DFT results

1. MgAl2Se4 [#156]: r2SCAN volume of the unit cell (28 atoms) 653.5 Å³
2. TiAg3 [#123]: PBEsol conventional cell volume (Z = 1) 66.03 Å³